Simulation summary

With HSE06+D3, we obtain for ZnPSe2S (space group P-1) a volume of the unit cell of 222.2 Å³ and a number of formula units Z of 2.
Calculations on NiAl (space group P213) with GGA-PBE yield a cell volume V (8 atoms) of 99.03 Å³.
With r2SCAN meta-GGA, we obtain for fluorite TiO2 a volume of the conventional unit cell of 110.8 Å³ and a number of formula units Z of 4.
With r2SCAN meta-GGA, we obtain for Nb3VS6 (space group P6322) a volume of the unit cell of 356.0 Å³ and a number of formula units Z of 2.
With r2SCAN meta-GGA, we obtain for MgSc3O (space group Pm-3m) a unit-cell volume (5 atoms) of 89.86 Å³.
With PET-MAD-S 1.6 (machine-learned potential), we obtain for Ti3VB4 (space group Pm) a conventional cell volume (Z = 1) of 81.80 Å³.
Calculations on SrTiO2Se (space group Pmm2) with DFT-LDA (remark: doubtful) yield a cell volume of 83.38 Å³ and a number of formula units Z of 1.
Calculations on AgAl4 (space group I4/mmm) with EAM (force field) yield a unit cell volume (10 atoms) of 166.4 Å³.
Calculations on SiO2 (space group I41/amd) with PBE+D3 yield a volume of the conventional unit cell of 105.6 Å³, a number of formula units Z of 4 and a volume per atom of 8.797 Å³.
With GGA-PBEsol, we obtain for TlRbK2Cl4 (space group P2/m) a unit cell volume (8 atoms) of 254.9 Å³.
Calculations on BaMg2Au2 (space group I4/mmm) with AM05 yield a cell volume of 246.6 Å³, a number of atoms in the cell of 10 and a volume per atom of 24.66 Å³.
Calculations on LiPdCu (space group P3m1) with r2SCAN meta-GGA yield a unit cell volume (Z = 2) of 78.18 Å³.
With GGA-PBEsol, we obtain for TiMo (space group Pm-3m) a unit-cell volume (Z = 1) of 30.53 Å³.
Calculations on PrScGe (space group I4/mmm) with r2SCAN meta-GGA yield a unit cell volume of 303.2 Å³, a number of formula units Z of 4 and a volume per atom of 25.27 Å³.
With r2SCAN meta-GGA, we obtain for Na2YBe2Ni7Al12O36 (space group Pm) a unit-cell volume (60 atoms) of 554.4 Å³.
Calculations on InGaO2 (space group R-3m) with r2SCAN meta-GGA yield a volume of the conventional unit cell (hexagonal axes) of 151.6 Å³ and a number of atoms in the cell of 12.
Calculations on AgIn12Bi6 (space group R-3) with SevenNet-0 (machine-learned potential) (remark: doubtful: it relaxed to a cell whose proportions differ from the given one's by over 8%) yield a unit cell volume (hexagonal axes) of 1693 Å³, a number of formula units Z of 3 and a volume per atom of 29.70 Å³.
With r2SCAN meta-GGA, we obtain for NiNb2O6 (space group P42/mnm) a volume of the conventional unit cell (18 atoms) of 202.7 Å³ and a volume per atom of 11.26 Å³.
Calculations on In2GaAlO4 (space group P-3m1) with GGA-PBEsol yield a volume of the conventional unit cell of 97.64 Å³ and a number of formula units Z of 1.
With r2SCAN meta-GGA, we obtain for MoAs (space group I41md) a volume of the conventional unit cell (Z = 4) of 129.7 Å³.
Calculations on AlGaN2 (space group Cm) with MACE-MPA-0 (machine-learned potential) yield a unit cell volume (24 atoms) of 268.4 Å³ and a volume per atom of 11.18 Å³.
Calculations on GaAl3N4 (space group P-43m) with r²SCAN-L yield a unit-cell volume of 85.17 Å³ and a number of formula units Z of 1.
Calculations on KLaSi2O6 (space group Fm-3m) with GGA-PBEsol yield a cell volume V (Z = 4) of 389.6 Å³ and a volume per atom of 9.739 Å³.
With r²SCAN+D3(BJ)-ATM, we obtain for In4Al4P3As5 (space group Cm) a cell volume of 774.9 Å³ and a number of formula units Z of 2.